DFT results

InAgTe₂ (space group P3m1, #156) by MACE-MPA-0 (machine-learned potential) => unit-cell volume 140.8 Å³, number of formula units Z 1
AlGa₅PN₅ (space group Cm, #8) by SevenNet-l3i5 (machine-learned potential) => unit-cell volume (Z = 2) 305.3 Å³